Task: estimate the r2SCAN result for MgZr3Cu4 (space group I4/mmm, #139).
Answer: energy above hull 45 meV/atom, cohesive energy 4.42 eV/atom, states at Fermi level 0.74 per eV per atom, unenhanced Sommerfeld coefficient 14.00 mJ/(mol K²) and density 6.86 g/cm³